DFT results

formula  space group  system  theory  remark  result
hexagonal Ni<sub>7</sub>Pd<sub>2</sub>  P-62m  -  DFT (PBEsol)  -  C13 124.5 GPa; C33 366.8 GPa; C44 20.69 GPa; max. atomic spin moment m<sub>s</sub> 0.782 Bohr magnetons; Poisson's ratio ν<sub>H</sub> in the Hill approximation 0.414; longitudinal wave velocity of the polycrystalline aggregate 5.135 km s⁻¹
La5O2NS4  C2/m  C on N's site  r2SCAN with HSE06 band edges  further charges may be stable  zero-phonon line for hole capture in charge state -1 1.46 eV; relaxation energy for hole capture in charge state -1 0.53 eV; average phonon energy ⟨ħω⟩ for hole trapping at a defect of charge -1 35 meV; lower bound on the electron–phonon coupling strength (Huang–Rhys S) for hole capture at defect charge -1 15.2; classical activation energy for non-radiative capture of a hole by the defect with charge -1 0.41 eV; emission maximum assuming radiative hole capture by a center of charge -1 0.93 eV
AlF3  Cmcm  F vacancy, site 8g at 0.22 0.73 0.25  DD-RSH-CAM  -  E(0/+) - E<sub>VBM</sub> 10.99 eV; E<sub>CBM</sub> - E(0/+) 4.65 eV; E(-/0) - E<sub>VBM</sub> 11.66 eV; E<sub>CBM</sub> - E(-/0) 3.98 eV
orthorhombic Ni<sub>2</sub>SiP  Pbca  -  r2SCAN meta-GGA  -  plasma energy 3.29 eV; root-mean-square Fermi velocity 3.73 ×10⁵ m/s; ρλ 18.9 ×10⁻¹⁶ Ω m²; smallest principal plasma frequency 2.72 eV; largest principal value of ω<sub>p</sub> 3.75 eV; ρλ product along the best axis 14.7 ×10⁻¹⁶ Ω m²
amorphous As21Ge5Te74  -  -  r2SCAN+rVV10  a learned potential made the glass  harmonic c<sub>V</sub> at 500 K 0.217 kJ/(kg K); harmonic c<sub>V</sub> at 600 K 0.218 kJ/(kg K)
Ba4TiN4  P-1  -  r2SCAN meta-GGA  -  shear modulus μ 17.7 GPa; elastic modulus (E) 48.1 GPa; Poisson ratio 0.36; density 5.68 g cm⁻³; inverse volume compressibility 52.4 GPa; universal elastic anisotropy index 3.5
tetragonal AgIn<sub>3</sub>Sb<sub>2</sub>Te<sub>2</sub>  P-4m2  (101) surface plane, Ag-terminated, with Te beneath  r2SCAN+rVV10  -  WF 4.82 eV
Mg2NiIrGe2  Ibam  -  r2SCAN meta-GGA  -  PDOS(E<sub>F</sub>) of nickel 3d orbitals per eV per atom of Ni 0.65; PDOS(E<sub>F</sub>) of iridium 5d orbitals per eV per atom of Ir 0.60; PDOS(E<sub>F</sub>) of germanium 4s orbitals per eV per atom of Ge 0.047; PDOS(E<sub>F</sub>) of germanium 4p orbitals per eV per atom of Ge 0.52